DFT results

r2SCAN meta-GGA predicts that tetragonal NbMo₂Rh in P4₂/mmc has a magnetic moment of 0.00 μB per formula unit.